DFT results

NiNb2S6 in C2/m, #12 by r2SCAN+rVV10 → states at the Fermi level 0.17 per eV per atom
Ir5Ni in Pmmn, #59 by r²SCAN → elastic constant (C11) 538 GPa, elastic constant (C12) 237 GPa, elastic constant (C13) 249 GPa, elastic constant (C22) 623 GPa, elastic constant (C23) 173 GPa, elastic constant (C33) 624 GPa
GaPd2SrSi in P4/nmm, #129, substitutional In impurity at the Si site, 1 in 8 by HSE06 (remark: doubtful: it includes the strain energy of another functional's geometry) → substitution energy -0.15 eV
AlScCO in P6_3mc, #186, antisite Sc on the Al sublattice, in the growth that favours it most by r2SCAN with HSE06 band edges → formation energy with Fermi level at valence band top (charge 0) 1.08 eV
ZrCd6O8 in Fm-3m, #225 by PBEsol+U+D3(BJ)-ATM → computed band gap 0.20 eV
MoV2Si in P4_2/mmc, #131, (001) facet by r²SCAN → surface energy 2.78 J/m2
ordered In0.25Al0.75P0.5Sb0.5 in P-4m2, #115 by LDA → hole mass (harmonic mean over directions) 0.204 m_e, shear modulus (Hill average) 34.25 GPa, Young's modulus (Hill average) 87.56 GPa, elastic constant C11 119.5 GPa, elastic constant C12 28.37 GPa
Cr3CAs in Cmcm, #63 by r²SCAN → electrons per atom (filled shells, As 4p) 3.9, band centre from the Fermi level (filled shells, As 4p) -4.32 eV
CuAgSr2Se2F2 in P-4m2, #115 by r²SCAN → field gradient Vzz (Cu) -0.48 ×10²¹ V/m², field gradient's asymmetry (Cu) 0.00, quadrupole coupling size (Cu) 2.57 MHz, highest NQR line (Cu) 1.29 MHz, field gradient Vzz (Se) 5.31 ×10²¹ V/m², field gradient's asymmetry (Se) 0.33
Co2SrAsN in Cmcm, #63 by r²SCAN → shear modulus 64.6 GPa, Young's modulus 158 GPa, Poisson ratio 0.22, density 6.61 g/cm³, hydrostatic bulk modulus 94.5 GPa, universal anisotropy index 0.26
CuAgCs2Br4Cl2 in I4/mmm, #139 by r2SCAN+U+rVV10 → reflectance (450 nm) 6 %, reflectance (550 nm) 20 %, reflectance (633 nm) 15 %, reflectance (650 nm) 14 %
amorphous Sn70In20Zn10 oxide by r2SCAN+rVV10 (remark: a learned potential made the glass; this method failed its lab check; its conductivities tend to be low) → Allen-Feldman thermal conductivity (100 K) 0.427 W/(m K), Allen-Feldman thermal conductivity (150 K) 0.568 W/(m K), Allen-Feldman thermal conductivity (200 K) 0.666 W/(m K), Allen-Feldman thermal conductivity (250 K) 0.735 W/(m K), Allen-Feldman thermal conductivity (400 K) 0.843 W/(m K), Allen-Feldman thermal conductivity (500 K) 0.875 W/(m K)
Rb4KReO6 in C2/m by r²SCAN → mean Bader basin volume (Rb) 24.7 Å³, mean Bader basin volume (K) 20.5 Å³, mean Bader basin volume (Re) 8.9 Å³, mean Bader basin volume (O) 15.5 Å³
YCrO3(001)/GaP(110) stack by r2SCAN+rVV10 → work of separation 1.58 J/m², shortest distance across 1.97 Å, interface dipole -1.14 eV
Ge3Ga3Sb3SeS2 in P31m, #157 by LDA → computed smallest direct gap 0.469 eV
YTlNa2Br6 in R3, #146 by r2SCAN+rVV10 shifted to the HSE06 gap → refractive index at long wavelengths 1.85, electronic permittivity 3.41, refractive index at 589 nm 1.90, birefringence at long wavelengths 0.012, birefringence at 589 nm 0.012, Abbe number 24
Mo4V5 in I4/mmm, #139 by r²SCAN → states at the Fermi level per eV per atom of its element (V 3d) 0.96, states at the Fermi level per eV per atom of its element (Mo 4d) 0.49
BeHg2Te3 in Cmc2_1, #36, at 300 K by r2SCAN+rVV10 → frequency below which heat is carried (50%) 14 cm-1, frequency below which heat is carried (90%) 60 cm-1
PtAsP in P2_13, #198, (100) facet, terminated by AsP over Pt, from the bulk band edges by r²SCAN → surface ionization energy 5.57 eV
Ca3Rb2Si4Te4O24 in R-3, #148, (0001) facet by r2SCAN+rVV10 → surface semilocal ionisation energy 2.72 eV, surface semilocal electron affinity -1.46 eV
GaInSSe2 in Cc, #9 by HSE06 → computed smallest direct gap 2.118 eV
Al2Ga2Mg in C2/c, #15 by r²SCAN → reflectance (450 nm) 88 %, reflectance (550 nm) 88 %, reflectance (633 nm) 88 %, reflectance (650 nm) 88 %
Ru2TaZr in P4/mmm, #123 by LDA (VWN) → computed band gap 0.00 eV
Fe2Zr2Sc3 in C2/m, #12 by r²SCAN → states at the Fermi level 0.90 per eV per atom